Computed values

With DFT (r2SCAN), we obtain for BaAgAu₄In₂ (space group R-3m) a reflectance (450 nm) of 66 %, a reflectance (550 nm) of 65 %, a reflectance (633 nm) of 69 % and a reflectance (650 nm) of 69 %.
With DFT (r2SCAN), we obtain for Ag₃Ga₃Al₂ (space group C2/m) a reflectance (450 nm) of 74 %, a reflectance (550 nm) of 71 %, a reflectance (633 nm) of 70 % and a reflectance (650 nm) of 70 %.
With DFT (r2SCAN), we obtain for TaPd₅Cu₂ (space group I4/mmm) a reflectance (450 nm) of 60 %, a reflectance (550 nm) of 61 %, a reflectance (633 nm) of 62 % and a reflectance (650 nm) of 62 %.
With DFT (r2SCAN), we obtain for Ir₂TiSn (space group I4/mmm) a reflectance (450 nm) of 56 %, a reflectance (550 nm) of 52 %, a reflectance (633 nm) of 51 % and a reflectance (650 nm) of 51 %.
With DFT (r2SCAN), we obtain for La₂PtGa₂ (space group C2/m) a reflectance (450 nm) of 43 %, a reflectance (550 nm) of 49 %, a reflectance (633 nm) of 53 % and a reflectance (650 nm) of 55 %.
With DFT (r2SCAN), we obtain for Sc₂AuSi₃ (space group Fmmm) a reflectance (450 nm) of 48 %, a reflectance (550 nm) of 52 %, a reflectance (633 nm) of 52 % and a reflectance (650 nm) of 52 %.
Calculations on La₅Sb₂AsN (space group P4/mmm) with r2SCAN+rVV10 yield a reflectance (450 nm) of 32 %, a reflectance (550 nm) of 34 %, a reflectance (633 nm) of 31 % and a reflectance (650 nm) of 29 %.
With DFT (r2SCAN), we obtain for hexagonal zirconium monophosphide (space group P6₃/mmc) a reflectance (450 nm) of 41 %, a reflectance (550 nm) of 51 %, a reflectance (633 nm) of 54 % and a reflectance (650 nm) of 54 %.
Calculations on Ca₂InSn₂ (space group P4/mbm) with DFT (r2SCAN) yield a reflectance (450 nm) of 51 %, a reflectance (550 nm) of 52 %, a reflectance (633 nm) of 50 % and a reflectance (650 nm) of 49 %.
Calculations on YIrZn11 (space group C2/m) with DFT (r2SCAN) yield a reflectance (450 nm) of 53 %, a reflectance (550 nm) of 56 %, a reflectance (633 nm) of 65 % and a reflectance (650 nm) of 66 %.
With DFT (r2SCAN), we obtain for CrFe₂Rh (space group Pmm2) a reflectance (450 nm) of 59 %, a reflectance (550 nm) of 61 %, a reflectance (633 nm) of 61 % and a reflectance (650 nm) of 61 %.
Calculations on BaCuZnGe₂ (space group I-4m2) with DFT (r2SCAN) yield a reflectance (450 nm) of 50 %, a reflectance (550 nm) of 48 %, a reflectance (633 nm) of 47 % and a reflectance (650 nm) of 47 %.